DFT results

MgIrGa (I4mm) / DFT (r2SCAN) / magnitude of the Ga quadrupole coupling constant: 6.87 MHz / position of the highest-frequency peak in the gallium NQR spectrum: 3.43 MHz
rhombohedral Ba2NH (R-3m, #166) / DFT (r2SCAN) / magnitude of the N quadrupole coupling constant: 0.214 MHz / position of the highest-frequency peak in the nitrogen NQR spectrum: 0.160 MHz / zz component of the H electric-field-gradient tensor in its principal axis system: 0.036 ×10²¹ V/m² / hydrogen electric field gradient (EFG) asymmetry parameter: 0.00 / magnitude of the H quadrupole coupling constant: 0.0025 MHz / position of the highest-frequency peak in the hydrogen NQR spectrum: 0.0018 MHz
hexagonal magnesium manganese ruthenium phosphide (MgMn3Ru3P4) (P-6m2, #187) / DFT (r2SCAN) / magnitude of the Mn quadrupole coupling constant: 30.2 MHz / position of the highest-frequency peak in the manganese NQR spectrum: 8.35 MHz / zz component of the Ru electric-field-gradient tensor in its principal axis system: -7.09 ×10²¹ V/m² / ruthenium electric field gradient (EFG) asymmetry parameter: 0.96 / magnitude of the Ru quadrupole coupling constant: 78.9 MHz / position of the highest-frequency peak in the ruthenium NQR spectrum: 21.0 MHz
triclinic C14H14B2N2O12Pt (P-1, #2) / r2SCAN+rVV10 / magnitude of the B quadrupole coupling constant: 2.90 MHz / position of the highest-frequency peak in the boron NQR spectrum: 1.47 MHz
trigonal KLi2AcBi2 intermetallic (P-3m1, #164) / r2SCAN+rVV10 / magnitude of the Li quadrupole coupling constant: 0.198 MHz / position of the highest-frequency peak in the lithium NQR spectrum: 0.099 MHz / zz component of the Ac electric-field-gradient tensor in its principal axis system: -0.03 ×10²¹ V/m² / actinium electric field gradient (EFG) asymmetry parameter: 0.00 / zz component of the Bi electric-field-gradient tensor in its principal axis system: 6.12 ×10²¹ V/m² / bismuth electric field gradient (EFG) asymmetry parameter: 0.00
BiAlTeO6 (P-31c) / DFT (r2SCAN) / magnitude of the O quadrupole coupling constant: 6.26 MHz / position of the highest-frequency peak in the oxygen NQR spectrum: 1.74 MHz
monoclinic KLiMn(CO3)(PO4) (P2_1, #4) / r2SCAN+U / magnitude of the Li quadrupole coupling constant: 0.157 MHz / position of the highest-frequency peak in the lithium NQR spectrum: 0.082 MHz / zz component of the Mn electric-field-gradient tensor in its principal axis system: 1.51 ×10²¹ V/m² / manganese electric field gradient (EFG) asymmetry parameter: 0.54 / magnitude of the Mn quadrupole coupling constant: 12.1 MHz / position of the highest-frequency peak in the manganese NQR spectrum: 3.45 MHz
monoclinic Pd3SbAs (C2/m, #12) / DFT (r2SCAN) / magnitude of the As quadrupole coupling constant: 76.4 MHz / position of the highest-frequency peak in the arsenic NQR spectrum: 38.4 MHz